HSE06 run on amorphous TiO2, Ce on Ti's site, mean over sites (remark: this method missed its lab check; a learned potential made the glass) finished: vertical level above valence band (charge +1 to 0) = 2.45 eV, vertical level below conduction band (charge +1 to 0) = 1.80 eV, vertical level above valence band (charge 0 to -1) = 4.07 eV, vertical level below conduction band (charge 0 to -1) = 0.17 eV, vertical level above valence band (charge -1 to 0) = 1.96 eV, vertical level below conduction band (charge -1 to 0) = 2.28 eV